Computed values

FeCo2 intermetallic (P4/mmm) was studied in r²SCAN, from the Fermi surface, where its mean free-carrier plasma frequency ω_pl equals 6.90 eV. Within r²SCAN, from the Fermi surface, vanadium tungsten boride (VWB2) (Amm2) is found to have a mean free-carrier plasma frequency ω_pl of 5.72 eV. Within r²SCAN, from the Fermi surface, D023 Al3Zr (I4/mmm) is found to have a mean free-carrier plasma frequency ω_pl of 4.45 eV. titanium sulfide (TiS) (P-6m2) was studied in r²SCAN+rVV10, from the Fermi surface, where its mean free-carrier plasma frequency ω_pl equals 1.32 eV. Mn3GaAl2 intermetallic (Cmmm) was studied in r²SCAN, from the Fermi surface, where its mean free-carrier plasma frequency ω_pl equals 3.78 eV. SeTeY2 (R-3m) was studied in r²SCAN+rVV10, from the Fermi surface, where its mean free-carrier plasma frequency ω_pl equals 3.28 eV.